First-principles data

Compound; Symmetry; Case; Theory; Result
BaCu2Ga3; Cmcm; -; DFT (r2SCAN); "Im ε_inter at ħω = 3 eV 17; Im ε_inter at ħω = 5 eV 6.5"
NbZnGa; Amm2; -; DFT (r2SCAN); "Im ε_inter at ħω = 0.5 eV 52; Im ε_inter at ħω = 0.75 eV 42; Im ε_inter at ħω = 1 eV 39; Im ε_inter at ħω = 1.25 eV 30; Im ε_inter at ħω = 1.5 eV 26; Im ε_inter at ħω = 2 eV 24"
TiVP; Pnma; -; DFT (r2SCAN); magnetic moment 0.00 Bohr magnetons per atom
Bi2Sb3TeY6; P-1, #2; W replacing Sb (W_{Sb}) (site 1 of 2), 1 in 9; DFT (PBEsol); D(E) averaged from about 0.4 eV below to about 0.4 eV above E_F 0.329 states/eV per atom